Task: estimate the r2SCAN result for Pd5NiGe4 [Pm, No. 6] (uniaxial [100] strain of +0.75%).
Answer: average volume per atom 15.6 Å3/atom

Task: estimate the PBEsol result for Ca2GeS3 [C2/c, No. 15].
Answer: onset of the high-absorption region (α ≥ 10/μm) 2.129 eV, reflectance at 589 nm 36.47 %, n at 589 nm 4.019, imaginary part of the refractive index at 589 nm 0.338, n at 193 nm 1.389 and imaginary part of the refractive index at 193 nm 1.786

Task: estimate the r2SCAN + SOC result for KH4Cl5 [I4_1/a, No. 88].
Answer: spin splitting of the valence band 0.00 meV, coefficient α of the SOC-induced valence-band spin splitting 0.00 eV Å, SOC-induced conduction-band spin splitting 0.00 meV and coefficient α of the linear-in-k spin splitting in the conduction band 0.00 eV Å

Task: estimate the r2SCAN+rVV10 result for MoCr2InB4 [Pmmm, No. 47].
Answer: formation enthalpy -0.22 eV atom⁻¹

Q: What does r2SCAN give for Cu5SnP [P4/mmm, No. 123] (remark: metallic, and in good metals electrons carry most of the heat)?
A: The Pugh's ratio B/G is 2.81, the speed of longitudinal sound waves is 4.83 km s⁻¹, the sound velocity vT (shear mode) is 2.37 km s⁻¹, the mean sound velocity vm is 2.66 km s⁻¹, the θ_Debye is 331 K and the minimum lattice thermal conductivity κ_min is 0.93 W m-1 K-1.

Task: estimate the PBEsol result for Mn2Ir2Co2GaSi [P-4m2, No. 115].
Answer: formation enthalpy -0.38 eV atom⁻¹

Task: estimate the r2SCAN result for Ba7SrTi8O24 [I4mm, No. 107].
Answer: average partial charge on barium by Bader partitioning 1.58 e, average partial charge on strontium by Bader partitioning 1.64 e, average partial charge on titanium by Bader partitioning 2.30 e and average partial charge on oxygen by Bader partitioning -1.29 e

Q: What does r2SCAN give for Zr3RhPt2Zn2Al [Amm2, No. 38]?
A: The bulk modulus B0 is 159 GPa.